DFT results

- Co<sub>2</sub>Pt<sub>3</sub>Ti<sub>4</sub> (P-3m1): r2SCAN+SOC theoretical limit of the magnetic energy product (BH)_max 21 kJ/m³, μ₀M_spin 0.33 T